MgS (F-43m); SCAN+rVV10; volume of the conventional unit cell: 178.6 Å³; number of formula units Z: 4; volume per atom: 22.33 Å³
Ba2ScCrN4 (#2); DFT (r2SCAN); volume of the conventional unit cell (80 atoms): 1350 Å³; volume per atom: 16.88 Å³
Y3InN4 (#166); DFT (r2SCAN); volume of the conventional unit cell (hexagonal axes): 339.2 Å³; number of formula units Z: 3; volume per atom: 14.14 Å³
Ba2Au4ZnGaIn2 (#21); DFT-PBEsol; volume of the conventional unit cell (Z = 2): 479.4 Å³
NiAlSb (#156); r2SCAN+rVV10; volume of the conventional unit cell (Z = 24): 1302 Å³; volume per atom: 18.09 Å³
NaSb (#14); PBE0; volume of the conventional unit cell (16 atoms): 476.6 Å³; volume per atom: 29.79 Å³
wurtzite BeO (#186); DFT (r2SCAN); volume of the conventional unit cell (Z = 2): 27.94 Å³
Sc2NS (#160); r2SCAN+SOC; volume of the conventional unit cell (hexagonal axes): 173.1 Å³; number of atoms in the cell: 12